DFT results

| Compound | Symmetry | Method | Remark | Result |
|---|---|---|---|---|
| Tb2Mg3Ni3 | Cmmm | PBEsol | 4f moments left out | net magnetic moment 0.00 μB per formula unit |
| O₆SrTa₂ | P4/mmm | HSE06 | - | total spin moment 0.00 μB/formula unit |
| FeCoPd | P3m1 | RPBE | another spin order may be lower | net moment 4.76 μB per formula unit |
| Ga₂Gd₃HgMg₃ | P6̄2m | r2SCAN | - | magnetic moment per formula unit 0.00 μB |
| Be₆Co₈NaSi₂Sr₂ | P4/mmm | r2SCAN | - | net magnetic moment 0.00 μB/formula unit |
| GaMn₃N | Pm3̄m | LDA | - | total magnetic moment 2.63 μB per formula unit |
| NiRhAs6 | C2/m | r2SCAN+rVV10 | - | total spin moment 0.00 μB per formula unit |
| Fr₂O₃Rh | Cmcm | r2SCAN+rVV10 | - | magnetic moment per formula unit 0.00 μB |
| HgTe₂Y₃ | Immm | r2SCAN+rVV10 | - | net moment 0.00 μB per formula unit |
| BaHPO4·H2O | P21 | r2SCAN+rVV10 | - | net moment 0.00 μB/formula unit |
| AuCs₃Te₂ | C2/c | r2SCAN+rVV10 | - | total spin moment 0.00 μB/formula unit |
| O₃SiV | C2/c | r2SCAN | - | total spin moment 0.00 μB per formula unit |
| CoNi₉Pt₂ | P4/mmm | AM05+SOC | - | net magnetic moment per formula unit 7.97 μB |
| CCr₂N₂Zr | I4mm | r2SCAN | another spin order may be lower | total magnetic moment 5.32 μB/formula unit |
| AgP₂Se₆V | C2 | LDA | - | total spin moment 2.0 μB/formula unit |
| Ge₄O₁₂Sr₂Th | P4/nbm | r2SCAN | - | total magnetic moment per formula unit 0.00 μB |
| Ga₂Pt₂Zn | P3̄m1 | r2SCAN+rVV10 | - | magnetic moment 0.00 μB/formula unit |
| N₄Sc₄Zr | Cm | r2SCAN | - | net moment 0.00 μB/formula unit |
| CsGaBr3 | Fm-3m | rev-vdW-DF2 | - | net magnetic moment 0.00 μB per formula unit |
| CuSc₂Tc | Pmma | r2SCAN | - | total magnetic moment 0.00 μB per formula unit |
| FeNi2Co9N3 | P-3m1 | r2SCAN | another spin order may be lower | magnetic moment per formula unit 19.22 μB |
| MoTiV₂ | Fm3̄m | PBE | - | total magnetic moment 0.00 μB/formula unit |
| HfZr2N4 | Pnma | HSE06 | - | total magnetic moment 0.00 μB/formula unit |
| Al₄B₁₂Ca₃ | I4/mmm | r2SCAN | - | net magnetic moment per formula unit 0.00 μB |
| AgF₅LuNa | C222₁ | r2SCAN | - | magnetic moment 0.00 μB per formula unit |
| tetragonal Ge₃Nb₅ | - | PBE+D3 | - | total spin moment 0.00 μB/formula unit |
| Ge₄Os₂PaY | Immm | r2SCAN | the magnetic order is undecided | net moment 0.00 μB per formula unit |
| GeS₅Sc₇ | Cmcm | r2SCAN | - | magnetic moment per formula unit 0.00 μB |
| Mn₃NiO | P4/mmm | PBE | another spin order may be lower | net moment per formula unit 7.60 μB |
| hexagonal Gd₂O₃ | - | HSE06 | other calculations of this phase find no net moment | total spin moment 14.0 μB/formula unit |
| C2S2Cl4 | P21/c | r2SCAN+D4 | - | net magnetic moment 0.00 μB per formula unit |
| LiBe2(BO3)F2 | P21 | r2SCAN | - | magnetic moment 0.00 μB/formula unit |